NbB4 [C2/m, #12]; PBE; unit cell volume: 83.30 Å³; number of atoms in the cell: 10
WOS [Cmmm, #65]; PBEsol; unit cell volume (Z = 4): 169.5 Å³
B2 IrAl [Pm-3m]; LDA; cell volume V: 26.39 Å³; number of formula units Z: 1
Zr4NbHgCdTlB8 [P3m1]; r2SCAN; conventional cell volume: 211.2 Å³; number of formula units Z: 1; volume per atom: 13.20 Å³